{"compound": "C9H24CoNP2S", "space_group": "No. 2", "method": "r2SCAN+rVV10", "mean N Bader volume [Å3]": 15.7, "mean H Bader volume [Å3]": 6.7, "mean Co Bader volume [Å3]": 9.1, "mean C Bader volume [Å3]": 11.5, "mean P Bader volume [Å3]": 9.4, "mean S Bader volume [Å3]": 26.9}
{"compound": "SrCuScSe3", "space_group": "No. 63", "method": "r2SCAN meta-GGA", "mean Sr Bader volume [Å3]": 19.1, "mean Cu Bader volume [Å3]": 13.7, "mean Sc Bader volume [Å3]": 10.8, "mean Se Bader volume [Å3]": 30.9}
{"compound": "Sc6PdGa2", "space_group": "No. 71", "method": "r2SCAN meta-GGA", "mean Sc Bader volume [Å3]": 15.5, "mean Pd Bader volume [Å3]": 38.8, "mean Ga Bader volume [Å3]": 28.5}
{"compound": "Ba5La3Te8", "space_group": "No. 166", "method": "r2SCAN+rVV10", "mean Ba Bader volume [Å3]": 29.2, "mean La Bader volume [Å3]": 25.5, "mean Te Bader volume [Å3]": 49.8}